Calculated properties

We ran r2SCAN meta-GGA on NaGe<sub>2</sub>N<sub>3</sub> (Cmc2<sub>1</sub>) and found that its cell volume V (Z = 4) is 292.3 Å³ and its volume per atom is 12.18 Å³. When CoAgF<sub>3</sub> (R-3c) is calculated with r2SCAN+U, the volume of the conventional unit cell (hexagonal axes, Z = 6) is 375.9 Å³ and the volume per atom is 12.53 Å³. When Ga<sub>3</sub>P<sub>2</sub>As (Cc) is calculated with PET-OMat-S (machine-learned potential), the conventional cell volume (Z = 4) is 522.7 Å³. When RhB (I4<sub>1</sub>md) is calculated with HSE06 hybrid DFT, the unit cell volume (Z = 4) is 80.55 Å³. We ran DFT (PBEsol) on Zn<sub>2</sub>AuSrSi (Fmm2) and found that its unit cell volume is 388.0 Å³, its number of formula units Z is 4 and its volume per atom is 19.40 Å³. We ran HISS on HfLi<sub>2</sub>K<sub>2</sub>Te<sub>4</sub> (C2/m) and found that its cell volume V (Z = 2) is 542.3 Å³. When Cd<sub>6</sub>Sr<sub>2</sub>BaN<sub>6</sub> (P-31m) is calculated with DFT (PBEsol), the volume of the unit cell (Z = 1) is 250.7 Å³ and the volume per atom is 16.71 Å³. When AlFeCa<sub>3</sub>Si<sub>3</sub>O<sub>12</sub> (Ia-3) is calculated with r2SCAN+U, the volume of the unit cell (160 atoms) is 1710 Å³ and the volume per atom is 10.69 Å³. When Ga<sub>3</sub>Au<sub>6</sub>Nb<sub>2</sub>Ta (Cmmm) is calculated with r2SCAN+SOC, the volume of the conventional unit cell (24 atoms) is 407.5 Å³. We ran MACE-MPA-0 (machine-learned potential) on Ga3InBi4 (Cm) and found that its unit cell volume (16 atoms) is 546.4 Å³ and its volume per atom is 34.15 Å³. We ran DFT (PBEsol) on Sn<sub>3</sub>Sr (Pm-3m) and found that its cell volume V (4 atoms) is 109.5 Å³. When ZnGa4As4S (R3m) is calculated with DFT-LDA, the unit cell volume (hexagonal axes, Z = 3) is 647.2 Å³. When Ga<sub>3</sub>In<sub>3</sub>P<sub>4</sub>Sb<sub>2</sub> (P3m1) is calculated with r2SCAN meta-GGA, the conventional cell volume (12 atoms) is 310.1 Å³. We ran r2SCAN+rVV10 on MgGe<sub>2</sub>Bi<sub>2</sub> (P3m1) and found that its volume of the conventional unit cell is 2218 Å³, its number of atoms in the cell is 80 and its volume per atom is 27.73 Å³. When Ca2CeWO6 (R-3) is calculated with r2SCAN+U, the conventional cell volume (hexagonal axes, 30 atoms) is 420.9 Å³. When Rb<sub>4</sub>HCl<sub>3</sub> (I4/mmm) is calculated with PET-OMat-S (machine-learned potential), the conventional cell volume is 1150 Å³ and the number of formula units Z is 4. When GaAgSe<sub>2</sub> (Ibam) is calculated with HSE06+D3, the cell volume V (16 atoms) is 376.6 Å³. When ZnNi2O4 (Fd-3m) is calculated with DFT (PBEsol), the unit-cell volume is 542.9 Å³, the number of formula units Z is 8 and the volume per atom is 9.695 Å³. We ran PET-OMat-S (machine-learned potential) on PbHgSe<sub>2</sub> (P-4m2) and found that its unit cell volume (Z = 1) is 142.8 Å³. We ran DFT (PBE) on NbCoP (Pnma) and found that its unit cell volume is 154.6 Å³, its number of formula units Z is 4 and its volume per atom is 12.88 Å³. We ran PET-OMat-S (machine-learned potential) on SnNiCu<sub>2</sub> (Amm2) and found that its unit cell volume (Z = 4) is 221.5 Å³. We ran r2SCAN meta-GGA on In<sub>2</sub>TeMoO<sub>8</sub> (Cmmm) and found that its unit cell volume is 295.1 Å³, its number of atoms in the cell is 24 and its volume per atom is 12.30 Å³. We ran SevenNet-l3i5 (machine-learned potential) on HfSi<sub>2</sub>C<sub>3</sub> (P3m1) and found that its unit cell volume (6 atoms) is 77.33 Å³. We ran DFT (PBEsol) on Zr<sub>2</sub>Se (P6<sub>3</sub>/mmc) and found that its volume of the unit cell is 126.8 Å³ and its number of atoms in the cell is 6. When alpha-quartz GeO2 (P3221) is calculated with rigid-ion Morse (force field), the unit-cell volume is 149.6 Å³, the number of atoms in the cell is 9 and the volume per atom is 16.62 Å³. We ran SOGGA on SnCoPd (P4/nmm) and found that its volume of the conventional unit cell (6 atoms) is 93.02 Å³. We ran r2SCAN meta-GGA on Bi<sub>2</sub>InAu<sub>2</sub> (P6<sub>3</sub>/mmc) and found that its unit cell volume is 263.1 Å³ and its number of atoms in the cell is 10. When Zn<sub>2</sub>CdMgO<sub>4</sub> (P3m1) is calculated with MACE-MPA-0 (machine-learned potential), the unit-cell volume is 107.3 Å³ and the number of formula units Z is 1. When Ga<sub>2</sub>AlInSb<sub>4</sub> (I-4) is calculated with PET-OMAD-S+D3(BJ) (machine-learned potential), the unit cell volume is 464.6 Å³, the number of atoms in the cell is 16 and the volume per atom is 29.04 Å³. We ran r2SCAN meta-GGA on TaCsF<sub>6</sub> (Ia-3) and found that its conventional cell volume is 1306 Å³ and its number of atoms in the cell is 64. We ran SevenNet-0 (machine-learned potential) on Na3AuTe2 (I4132) and found that its unit-cell volume is 1559 Å³ and its number of atoms in the cell is 48. We ran DFT (PBEsol) on SnZnNa<sub>2</sub>SeS<sub>3</sub> (Cm) and found that its volume of the conventional unit cell is 405.4 Å³ and its number of formula units Z is 2.